DFT results

- Na4CuO3 (Immm): an independent-particle absorption spectrum (r2SCAN+U) theoretical maximum solar cell efficiency for a film 100 nm thick 11.3 %